Computed values

With the study of adsorption in HSE06 (starting from r2SCAN's structures), we obtain for a (1 0 2)-oriented surface of Cu2AgAsTe4 [No. 121] a HSE06-calculated oxygen adsorption energy ΔE_O of 1.50 eV, a HSE06-calculated sulfur adsorption energy ΔE_S of 0.07 eV and an oxygen adsorption energy minus sulfur adsorption energy with the HSE06 hybrid functional of 1.43 eV. With the study of adsorption in HSE06 (starting from r2SCAN's structures), we obtain for the (100) surface of CuAu [Pmma] a HSE06-calculated oxygen adsorption energy ΔE_O of 2.26 eV, an adsorption energy E_ads of OH calculated with the HSE06 hybrid functional of 0.90 eV and an atomic oxygen adsorption energy minus OH adsorption energy with the HSE06 hybrid functional of 1.36 eV.